Computed values

SnO (Pca21, no. 29) | optB86b-vdW | unit cell volume: 153.7 Å³ | number of atoms in the cell: 8